First-principles data

1. Li7Mg5Ni4Ag2 [#8], -0.5% biaxial strain in the (001) plane: r²SCAN distance from Ni to its farthest first-shell neighbor 3.304 Å, out-of-plane strain ε⊥ for the (001) orientation 0.323 %